RbCuAl(PO4)2 (P21/c) | r2SCAN meta-GGA | bulk over shear modulus 1.62 | longitudinal sound speed 5.62 km/s | transverse sound speed 3.27 km/s | mean sound speed 3.63 km/s | Debye temperature 463 K | minimum lattice thermal conductivity 1.2 W/(m K)
AgVO3·H2O (Pnma) | r²SCAN+rVV10 | bulk over shear modulus 1.86 | longitudinal sound speed 3.51 km/s | transverse sound speed 1.96 km/s | mean sound speed 2.18 km/s | Debye temperature 287 K | minimum lattice thermal conductivity 0.80 W/(m K)
CaCuAl2 (Cmcm) | r2SCAN meta-GGA (remark: metallic, and in good metals electrons carry most of the heat) | bulk over shear modulus 1.23 | longitudinal sound speed 5.96 km/s | transverse sound speed 3.73 km/s | mean sound speed 4.11 km/s | Debye temperature 457 K | minimum lattice thermal conductivity 1.0 W/(m K)
CsAl3(Se2O5)3(SeO3)2 (P-62c) | r2SCAN meta-GGA | bulk over shear modulus 1.52 | longitudinal sound speed 4.32 km/s | transverse sound speed 2.56 km/s | mean sound speed 2.83 km/s | Debye temperature 342 K | minimum lattice thermal conductivity 0.86 W/(m K)
Mg2NiPd (P4/mmm) | r2SCAN meta-GGA (remark: metallic, and in good metals electrons carry most of the heat) | bulk over shear modulus 2.35 | longitudinal sound speed 5.16 km/s | transverse sound speed 2.69 km/s | mean sound speed 3.01 km/s | Debye temperature 365 K | minimum lattice thermal conductivity 0.98 W/(m K)
ordered Mg2.5Zn0.5Cu2 (P4/mmm) | r2SCAN meta-GGA (remark: metallic, and in good metals electrons carry most of the heat) | bulk over shear modulus 1.82 | longitudinal sound speed 5.17 km/s | transverse sound speed 2.91 km/s | mean sound speed 3.24 km/s | Debye temperature 386 K | minimum lattice thermal conductivity 0.98 W/(m K)
Ca2AgSn (P4/mmm) | r2SCAN meta-GGA (remark: metallic, and in good metals electrons carry most of the heat) | bulk over shear modulus 1.70 | longitudinal sound speed 4.01 km/s | transverse sound speed 2.30 km/s | mean sound speed 2.55 km/s | Debye temperature 255 K | minimum lattice thermal conductivity 0.54 W/(m K)
BaRhSn5 (P4/mmm) | r2SCAN meta-GGA (remark: metallic, and in good metals electrons carry most of the heat) | bulk over shear modulus 1.73 | longitudinal sound speed 3.77 km/s | transverse sound speed 2.15 km/s | mean sound speed 2.39 km/s | Debye temperature 240 K | minimum lattice thermal conductivity 0.51 W/(m K)